Simulation summary

triclinic C$_{12}$H$_{8}$MnN$_{10}$ (P$\bar{1}$) was studied in r2SCAN+rVV10, where its rigidity modulus equals 4.5 GPa, its Young's modulus E equals 12.1 GPa, its Poisson ratio equals 0.35, its mass density equals 1.65 g/cm³, its bulk modulus −V(∂P/∂V) equals 11.5 GPa and its elastic anisotropy (universal index) equals 5.3.
Ge substituting for In adjacent to Mo substituting for In in bixbyite indium(III) oxide (Ia$\bar{3}$) was studied in HSE06 (remark: shallow levels aren't counted), where its q$_{max}$ (most positive stable charge) equals 4 e and its lowest stable net charge equals 3 e.
alpha-tungsten hexachloride was studied in r2SCAN+rVV10 shifted to the HSE06 gap, where its calculated offset of the absorption onset above the band gap equals 0.00 eV, its optical absorption edge at 10 μm⁻¹ (direct transitions only) equals 2.76 eV, its optical absorption coefficient for vertical transitions at a wavelength of 589 nm equals 0.00 per μm and its limiting efficiency of a 0.5-micrometre-thick solar cell based on the direct absorption spectrum equals 10.6 %.
monoclinic Cu$_{4}$Li$_{2}$S$_{3}$ (C2/m) was studied in r2SCAN shifted to the HSE06 gap, where its long-wavelength index of refraction equals 2.76, its high-frequency dielectric constant ε$_{∞}$ equals 7.62, its refractive index at 589 nm equals 3.18, its long-wavelength refractive-index anisotropy equals 0.263, its birefringence value (Δn) at λ = 589 nm equals 0.701 and its optical absorption edge at 1 μm⁻¹ (direct transitions only) equals 1.24 eV.
tetragonal Pt$_{4}$Pd$_{4}$Ir (I4/mmm) was studied in r2SCAN, where its V$_{zz}$(Pd) equals -0.60 ×10²¹ V/m², its Pd quadrupolar coupling constant C$_{Q}$ (absolute value) equals 9.52 MHz and its highest ν$_{NQR}$(Pd) equals 2.71 MHz.
tetragonal GaAl$_{2}$ZnLa (I4mm) was studied in r2SCAN, where its average volume per atom equals 19.9 A^3/atom.
monoclinic Al$_{2}$Te$_{5}$ (C2/m) was studied in r2SCAN+SOC (remark: The undoped crystal's own electrons and holes change the coefficient by 10 μV/K or more up to 10¹⁸ per cm³ at 900 K, and the second set's often at heavier doping and lower temperature too. Those values hang on the gap, and on giving electrons and holes the same relaxation time. r2SCAN usually makes a gap too narrow. HSE06 gives these bands a gap of 1.38 eV), where its Seebeck coefficient S of the undoped material at 600 K equals -166 uV/K and its Seebeck coefficient S of the undoped material at 900 K equals -148 uV/K.
Within r2SCAN+rVV10, monoclinic C$_{8}$H$_{6}$Cl$_{3}$NO (Pc) is found to have a shortest H–N distance of 1.02 Å, a shortest C–H distance of 1.08 Å, a shortest C–O distance of 1.23 Å, a nearest-neighbour C–C distance of 1.39 Å and a shortest C–Cl distance of 1.72 Å.
Within r2SCAN+rVV10, trigonal Ge$_{2}$Te$_{3}$(0001) (P$\bar{3}$1m) is found to have a work function φ of 5.06 eV.
Within PBEsol, BaGaInS4 (P4/nbm) is found to have a lowest q = 0 optical phonon frequency ν$_{opt}$ (minus sign if imaginary) of 41.26 cm⁻¹, an average ε$_{∞}$ of 5.552, a directionally averaged long-wavelength refractive index of 2.356 and a birefringence (n$_{e}$ − n$_{o}$) of 0.273.
Within r2SCAN, the (001) surface of TiRh (P4/mmm) (ending in half a plane of Ti over Rh) is found to have an isotropic surface stress f (tensile positive) of 2.0 N/m.
Within HSE06+SOC, holes in rhombohedral Zr$_{7}$Ba$_{2}$O$_{16}$ (R$\bar{3}$) is found to have a thermoelectric power (TEP) at 600 K with doping of 1e+18 per cubic centimetre of 742 uV/K, a thermoelectric power (TEP) at 600 K with doping of 1e+19 per cubic centimetre of 544 uV/K, a thermoelectric power (TEP) at 600 K with doping of 1e+20 per cubic centimetre of 348 uV/K and a thermoelectric power (TEP) at 600 K with doping of 1e+21 per cubic centimetre of 173 uV/K.
Within r2SCAN, NdAl3(BO3)4 (C2/c) (at 300 K) is found to have a lattice contribution to the thermal conductivity of 7.6 W/m-K, a lattice thermal conductivity without isotope scattering of 7.8 W/m-K, a lattice thermal conductivity κ$_{L}$ for 100 nm grains of 5.7 W/m-K, a thermal diffusivity due to phonons of 2.9 mm²/s, a constant-volume heat capacity of 2.65 MJ/(m³ K) and a mode-heat-capacity-weighted average anharmonic linewidth as a percentage of frequency of 1.0.
Within r2SCAN+SOC, α-aluminium sulfide is found to have a SOC-induced valence-band spin splitting of 0.00 meV and a magnitude of the conduction-band spin splitting of 0.00 meV.
Within r2SCAN, Y12Co6Al (Im-3) is found to have a number of electrons outside the atoms per formula unit of 1.34.
Within r2SCAN, BaZrN2 (P4/nmm) is found to have a mean coefficient of linear thermal expansion at 1000 K of 9.0 ×10⁻⁶ K⁻¹ and a mean coefficient of linear thermal expansion at 1300 K of 9.0 ×10⁻⁶ K⁻¹.
B19 RhMo (Pmma) was studied in PET-OMAD-S (machine-learned potential), where its lowest q = 0 optical phonon frequency ν$_{opt}$ (minus sign if imaginary) equals 88.83 cm⁻¹.
tetragonal IrCoTi$_{4}$ (P4$_{2}$/mmc) was studied in r2SCAN, where its maximum local magnetic moment equals 1.12 μB, its μ$_{0M}$ equals 0.01 T, its modulus of the electron spin polarization P(E$_{F}$) equals 8 % and its lowest energy among non-FM spin configurations, referenced to FM equals 23 meV per magnetic atom.
Within r2SCAN+rVV10, monoclinic nickel phosphorus triselenide (NiPSe$_{3}$) (C2/m) is found to have a square root of the per-axis mean-square displacement (MSD) of Ni at 0 K of 0.047 Å, a square root of the per-axis mean-square displacement (MSD) of P at 0 K of 0.046 Å and a square root of the per-axis mean-square displacement (MSD) of Se at 0 K of 0.043 Å.
Within r2SCAN, orthorhombic Pt$_{2}$PdS$_{3}$ (Pmmm) is found to have a formation energy from the elements of -0.52 eV/atom.
Within r2SCAN, tetragonal double perovskite GaSr$_{2}$SbO$_{6}$(001) (Sr$_{2}$O$_{2}$-terminated, with GaSbO$_{4}$ beneath, from the bulk band edges) is found to have a surface EA of 1.89 eV.
Ca2Ga3 (Fdd2) was studied in r2SCAN, where its resistivity × MFP, worst axis equals 31.4 ×10⁻¹⁶ Ω m².
Within r2SCAN, ZrNiAl5 (P4/mmm) is found to have an electron occupation of the 4d subshell per zirconium atom of 3.5, an occupied Zr 4d band centre relative to E$_{F}$ of -2.82 eV, an electron occupation of the 3d subshell per nickel atom of 8.9, an occupied Ni 3d band centre relative to E$_{F}$ of -3.07 eV, an electron occupation of the 3p subshell per aluminum atom of 2.2 and an occupied Al 3p band centre relative to E$_{F}$ of -4.05 eV.
Within r2SCAN, tetragonal InAu$_{2}$Er$_{2}$ (P4/mbm) is found to have a V$_{zz}$(In) of 7.05 ×10²¹ V/m², an EFG asymmetry parameter η at the In site of 0.00, an In quadrupolar coupling constant C$_{Q}$ (absolute value) of 132 MHz and a highest ν$_{NQR}$(In) of 21.9 MHz.